DFT results

According to r²SCAN, Mg₂Ag₅ (C2/c) has a unit cell volume of 492.5 Å³ and a number of atoms in the cell of 28.
According to r²SCAN, YNiGa₂ (Cmcm) has a unit cell volume (Z = 4) of 274.1 Å³ and a volume per atom of 17.13 Å³.
According to r²SCAN, Ag₆Al (C2/m) has a unit cell volume (14 atoms) of 237.0 Å³.
At the r²SCAN level, Ti₅Ir₄Cu (P4/mmm) shows a unit cell volume of 147.9 Å³ and a number of atoms in the cell of 10.
According to PBEsol, ordered Ba₀.₅Sr₀.₅ZrO₃ (P4/mmm) has a unit cell volume (10 atoms) of 143.8 Å³.
According to r2SCAN+U, Ba2MnF7 (Immm) has a unit cell volume of 355.0 Å³, a number of formula units Z of 2 and a volume per atom of 17.75 Å³.
At the r2SCAN+rVV10 level, RbLiPb2Br6 (R3) shows a unit cell volume (hexagonal axes) of 1032 Å³ and a number of formula units Z of 3.
At the HSE06 level, Sr2HgSnTe4 (P4/mmm) shows a unit cell volume of 273.4 Å³, a number of formula units Z of 1 and a volume per atom of 34.18 Å³.